DFT results

- tetragonal barium tritelluride (100) with a hexagonal zirconium monotelluride (11-20) overlayer: r²SCAN+rVV10 (remark: this method failed a lab check: work of separation) work of separation W_sep 1.32 J/m2
- tetragonal zirconium trialuminide (001) with a cubic erbium arsenide (100) overlayer, coincidence cell 2: r²SCAN+rVV10 work of separation W_sep 1.54 J/m2, shortest interatomic distance across the interface 2.74 Å, contact potential difference Φ(ErAs) − Φ(ZrAl3) -0.182 eV